First-principles data

## Ag7Ga (Fm-3m)
r²SCAN results
Ag-4d N(EF) per eV per Ag atom: 0.039
Ga-4s N(EF) per eV per Ga atom: 0.085
Ga-4p N(EF) per eV per Ga atom: 0.48

## RhBiO3 (201) surface (Pnma)
r²SCAN+rVV10 results
surface energy σ: 1.26 J/m^2

## GeS2 (P42/nmc)
MACE-MPA-0+D3(BJ) (machine-learned potential) results
modulus of rigidity (Hill average): 9.60 GPa
isotropic Young's modulus in the Voigt–Reuss–Hill (VRH) scheme: 24.43 GPa
elastic stiffness coefficient c11: 105.8 GPa
elastic stiffness coefficient c12: 3.75 GPa
elastic stiffness coefficient c13: 3.34 GPa
elastic stiffness coefficient c33: 9.53 GPa
expt.: GeS2 (amorphous): shear modulus 8.9 GPa, Young's modulus 20 GPa

## Sc2ZnN (P63/mmc)
r²SCAN results
formation enthalpy: -1.13 eV/atom

## amorphous Tm0.8Ti0.2O1.6 on GaN
r²SCAN with hybrid band edges results
remark: a learned potential made the glass; 4f levels left out
valence band offset (hole barrier): 1.053 eV

## Y4NiPd3 (Pmm2)
r²SCAN results
plasma frequency ωp: 4.22 eV
RMS Fermi velocity: 4.83 ×10⁵ m/s
ρ·λ: 14.3 ×10⁻¹⁶ Ω m²
ωp,min: 2.92 eV
max. plasma freq.: 5.04 eV
electrical resistivity times electron mean free path (ρ·λ) for transport along the best axis: 10.2 ×10⁻¹⁶ Ω m²

## PbMgO3 (R3c), at 300 K
r²SCAN results
median mean free path of heat carriers: 86 nm
thermal-conductivity-weighted median phonon group velocity: 2.8 km s⁻¹
median relaxation time of heat-carrying phonons: 25 ps

## CaLa2Te4 (I-42d)
r²SCAN+rVV10 results
distance between the nearest calcium and tellurium atoms: 3.19 angstrom
distance between the nearest lanthanum and tellurium atoms: 3.23 angstrom